DFT results

r2SCAN predicts that wurtzite ZnO [P63mc] has a unit cell volume of 47.07 Å³, a number of atoms in the cell of 4 and a volume per atom of 11.77 Å³.
r2SCAN predicts that Ba2IrO4 [P4/mmm] has a unit cell volume (7 atoms) of 133.6 Å³ and a volume per atom of 19.08 Å³.
MACE-MPA-0 (machine-learned potential) predicts that Ta2W2Ti [I4mm] has a unit cell volume of 169.8 Å³ and a number of formula units Z of 2.
PBE gives LiAgSnSbAs [Pmm2] a unit cell volume (5 atoms) of 130.1 Å³ and a volume per atom of 26.02 Å³.
PBEsol gives Sc2RuPd [Fm-3m] a unit cell volume of 263.3 Å³, a number of atoms in the cell of 16 and a volume per atom of 16.45 Å³.
r2SCAN predicts that ErNi2Ge2 [I4/mmm] has a unit cell volume of 156.1 Å³, a number of atoms in the cell of 10 and a volume per atom of 15.61 Å³.
r²SCAN+rVV10 predicts that Fe8Ga2AlZn [P-1] has a unit cell volume (12 atoms) of 145.5 Å³.
PET-MAD-S 1.6 (machine-learned potential) gives BaSn2Te3 [P-3m1] a unit cell volume of 434.1 Å³ and a number of atoms in the cell of 12.
LDA predicts that InGaTlSb3 [Cc] has a unit cell volume (Z = 4) of 774.5 Å³ and a volume per atom of 32.27 Å³.
r²SCAN+rVV10 predicts that PdTl2 [I4/mcm] has a unit cell volume of 263.5 Å³ and a number of atoms in the cell of 12.
optB86b-vdW predicts that AuAg4Zn4 [I4/mmm] has a unit cell volume of 286.5 Å³ and a number of formula units Z of 2.
r2SCAN predicts that Rb2Na2Cd2TeSe3 [Pm] has a unit cell volume of 319.2 Å³ and a number of atoms in the cell of 10.
r2SCAN gives AgSnGeO5 [C2/c] a unit cell volume (32 atoms) of 403.2 Å³.
r²SCAN+rVV10 gives YBeBr [P-3m1] a unit cell volume (Z = 2) of 138.7 Å³.
r²SCAN+rVV10 gives NaCd2ScHf2S8 [P2221] a unit cell volume of 632.8 Å³ and a number of atoms in the cell of 28.
HSE06 gives TaCr4Al3 [P4/mmm] a unit cell volume of 117.3 Å³ and a number of formula units Z of 1.
r2SCAN gives rocksalt scandium(III) nitride [Fm-3m] a unit cell volume (8 atoms) of 91.01 Å³ and a volume per atom of 11.38 Å³.
r2SCAN gives CsCdSb [P63/mmc] a unit cell volume of 245.4 Å³, a number of formula units Z of 2 and a volume per atom of 40.90 Å³.
MACE-MPA-0 (machine-learned potential) gives NaNbO3 (sodium metaniobate) [R3c] a unit cell volume (hexagonal axes, 30 atoms) of 378.1 Å³ and a volume per atom of 12.60 Å³.
PBEsol gives In5SbAs4 [R3m] a unit cell volume (hexagonal axes) of 884.4 Å³, a number of atoms in the cell of 30 and a volume per atom of 29.48 Å³.
SCAN predicts that NaCu2VS4 [P-42m] has a unit cell volume (Z = 1) of 193.7 Å³.
rev-vdW-DF2 predicts that TiAs2Se2 [R-3m] has a unit cell volume (hexagonal axes, 15 atoms) of 330.6 Å³.
LDA predicts that GaAlPSb [Pmm2] has a unit cell volume (4 atoms) of 96.05 Å³ and a volume per atom of 24.01 Å³.
PBE+U predicts that GdPd3As2 [C2/m] has a unit cell volume (36 atoms) of 658.4 Å³ and a volume per atom of 18.29 Å³.
PBEsol+U gives delafossite ScCuO2 [R-3m] a unit cell volume (hexagonal axes) of 150.6 Å³, a number of atoms in the cell of 12 and a volume per atom of 12.55 Å³.
PET-OMat-S (machine-learned potential) predicts that stannite-type Ag2ZnGeS4 has a unit cell volume (Z = 2) of 352.7 Å³.
PBE predicts that Ca2LaPt [Pnma] has a unit cell volume of 506.6 Å³, a number of atoms in the cell of 16 and a volume per atom of 31.66 Å³.
SevenNet-0 (machine-learned potential) gives Si3Ge2Sn [P3m1] a unit cell volume (6 atoms) of 141.1 Å³.
PET-OMAD-S (machine-learned potential) gives Ga5PAs2Sb2 [R3m] a unit cell volume (hexagonal axes) of 731.7 Å³ and a number of formula units Z of 3.
BLYP predicts that CrF2 (chromous fluoride) [P21/c] has a unit cell volume (6 atoms) of 87.24 Å³.
r²SCAN+rVV10 predicts that Rb2PaUS6 [Fm-3m] has a unit cell volume of 1133 Å³, a number of formula units Z of 4 and a volume per atom of 28.32 Å³.
PET-MAD-S 1.6+D3(BJ) (machine-learned potential) predicts that Al3GaP2As2 [Fmm2] has a unit cell volume of 682.7 Å³ and a number of formula units Z of 4.